DFT results

r²SCAN predicts that Ca2SnN (Cmcm, #63) has a magnetic moment of 0.00 μB/formula unit. r²SCAN gives CdZnO2 (P3m1, #156) a magnetic moment of 0.00 μB/formula unit. r2SCAN+rVV10 predicts that CuZn2GaSe4 (P-42c, #112) has a magnetic moment of 0.00 μB/formula unit. PBEsol predicts that TiCo2Pt (P4/mmm, #123) (remark: doubtful: the run may have ended in a false, metastable or unconverged electronic or spin state) has a magnetic moment of 1.48 μB/formula unit. PBEsol+U predicts that SbVO4 (I-4m2, #119) (remark: not the ground state) has a magnetic moment of 2.00 μB/formula unit. r²SCAN predicts that Ba2Si3O6(TeO3)2 (P213) has a magnetic moment of 0.00 μB/formula unit. PBEsol gives Cr2Ru3Rh3Hg4 (Pmmm, #47) (remark: doubtful; another spin order may be lower) a magnetic moment of 2.88 μB/formula unit. r²SCAN gives Sr2Cu(AsO4)2 (C2/m, #12) a magnetic moment of 0.00 μB/formula unit. r2SCAN+rVV10 predicts that Fr2KGdCl6 (Fm-3m, #225) has a magnetic moment of 7.0 μB/formula unit. HSE06 predicts that Li5AsS4Br2 (Amm2, #38) has a magnetic moment of 0.00 μB/formula unit. r²SCAN gives Ta2Mo4C3N3 (Cm) a magnetic moment of 0.00 μB/formula unit. LDA predicts that Cr4Zn2CS (P-3m1, #164) (remark: not the ground state) has a magnetic moment of 1.85 μB/formula unit. r²SCAN gives MoReC (P63mc) a magnetic moment of 0.00 μB/formula unit. r2SCAN+rVV10 gives Ni3Ga (Pm-3m) a magnetic moment of 0.94 μB/formula unit. r²SCAN gives VMoReN3 (R-3m, #166) a magnetic moment of 0.00 μB/formula unit. r²SCAN predicts that Cs2Co3S4 (Ibam, #72) has a magnetic moment of 0.00 μB/formula unit. r2SCAN+rVV10 predicts that InSb2Te4 (R-3m, #166) has a magnetic moment of 0.00 μB/formula unit. r2SCAN+U predicts that ZrV2O6 (Pnma) (remark: the magnetic order is undecided) has a magnetic moment of 2.00 μB/formula unit. r2SCAN+rVV10 gives RbCuHfS3 (Cmcm) a magnetic moment of 0.00 μB/formula unit. PBEsol predicts that Zn2SbMn3O8 (R-3m, #166) (remark: not the ground state) has a magnetic moment of 13.79 μB/formula unit. HSE06 predicts that Rb2InAlF6 (Fm-3m, #225) has a magnetic moment of 0.00 μB/formula unit. PBE predicts that CsSrLuCl6 (R3, #146) has a magnetic moment of 0.00 μB/formula unit. r2SCAN+U predicts that CaNi2Fe(PO4)3 (Imma, #74) has a magnetic moment of 0.00 μB/formula unit. r2SCAN+rVV10 gives Nb2GaC MAX phase (P63/mmc) a magnetic moment of 0.00 μB/formula unit.